* RhRuTe4 (space group P21/c): DFT (r2SCAN) states at the Fermi level per eV per atom of its element (Rh 4d) 0.99, states at the Fermi level per eV per atom of its element (Ru 4d) 0.75, states at the Fermi level per eV per atom of its element (Te 5s) 0.078, states at the Fermi level per eV per atom of its element (Te 5p) 0.37
* Ti<sub>2</sub>InAlC (space group P4/mmm, #123): vdW-DF-cx density of states within about 0.2 eV of the Fermi level 0.740 states/eV per atom
* Tm<sub>5</sub>S<sub>7</sub> (space group C2/m, #12), (2 0 -3) facet: r²SCAN+rVV10 surface energy 0.99 J/m2
* InSe, two-dimensional crystal, uniaxial strain of -0.8% parallel to the shortest primitive vector: DFT (r2SCAN) mean distance to the nearest neighbour 2.647 Å, height between the outermost atoms 5.340 Å, shortest distance from In to its first shell of neighbours 2.647 Å, longest distance from In to its first shell of neighbours 2.797 Å, transverse strain in the plane 0.230 %
* La3GaOS5 (space group Pnma): DFT (r2SCAN) electronic permittivity 6.41, ionic permittivity 12.7, refractive index 2.53, birefringence 0.036, reflectance below the gap 0.188, electronic polarisability 33.8 Å³ per formula unit
* ordered PbSe<sub>0.375</sub>Te<sub>0.625</sub> (space group P2/m, #10), neutral interstitial selenium, 32-atom supercell: DFT (r2SCAN) largest shift of a host atom 0.550 Å
* IrNi<sub>5</sub> (space group Cmmm, #65): DFT-LDA density of states within about 0.2 eV of the Fermi level 1.950 states/eV per atom, spin polarisation near the Fermi level -21.24 %, largest spin moment on one atom 0.426 μB
* Y2RhAl3 (space group P63/mmc): DFT (r2SCAN) mean interband ε2 from 800 to 2500 nm 34